First-principles data

Within r²SCAN+rVV10, non-crystalline Al2O3-doped ZnO (22 mol% Al2O3) (remark: a learned potential made the glass) is found to have a density of 4.417 g/cm³, a Young's modulus of 96.678 GPa, a mean coordination of the cations of 4.138, a mean bond length of 1.908 Å and a formation energy of -2.212 eV/atom.